With MGGAC, we obtain for MnRh (Pm-3m) a magnetization M of 2.18 μB per atom.
Calculations on rhombohedral tin sesquiselenide (Sn2Se3) (R-3m, #166) with rVV10 yield a lowest zone-center optical phonon frequency (negative if imaginary) of 44.23 1/cm.
With DFT-r2SCAN, we obtain for F_i–N_C in 4H-silicon carbide a (2+/0) defect level above the top of the valence band of -0.03 eV.
With r2SCAN+rVV10, we obtain for monoclinic K4CuAgAs2 (C2/m, #12) a convex hull distance ΔE_hull of 1 meV atom⁻¹, a cohesive energy of the solid of 2.60 eV per atom and a ρ of 3.54 g/cc.